Crystal, Symmetry, Method, Result
Fr2RbMoF6, "Fm-3m, no. 225", r2SCAN+U, principal component of the electric field gradient at the francium site 0.00 ×10²¹ V/m²; principal component of the electric field gradient at the rubidium site 0.00 ×10²¹ V/m²; principal component of the electric field gradient at the molybdenum site 0.00 ×10²¹ V/m²; principal component of the electric field gradient at the fluorine site 6.29 ×10²¹ V/m²; electric field gradient asymmetry η at the fluorine nucleus 0.00
Ta2AuC, "P63/mmc, no. 194", r2SCAN, principal component of the electric field gradient at the tantalum site 6.25 ×10²¹ V/m²; electric field gradient asymmetry η at the tantalum nucleus 0.00; unsigned quadrupole coupling constant (QCC) of Ta 479 MHz; highest Ta NQR frequency 103 MHz